CuTl2P (R3m) by optB86b-vdW => cell volume (hexagonal axes, Z = 3) 292.3 Å³
L12 Fe3Ga (#221) by DFT (PBE) => cell volume 48.84 Å³, number of formula units Z 1, volume per atom 12.21 Å³
orthorhombic Mn3Fe (#71) by DFT (r2SCAN) => cell volume (Z = 2) 100.6 Å³
monoclinic Sr2CaO2I2 (#12) by MACE-MPA-0 (machine-learned potential) => cell volume (Z = 2) 389.9 Å³